First-principles data

| crystal | space group | theory | phonon-limited resistivity at 300 K [μΩ cm] | expt. |
|---|---|---|---|---|
| ScSe | P63/mmc | PBEsol | 35.0 | - |
| TaHfN<sub>2</sub> | P-6m2 | PBEsol | 21.5 | - |
| Rb | Im-3m | PBEsol | 13.7 | resistivity = 12.5 μΩ cm (bcc, 293 K) |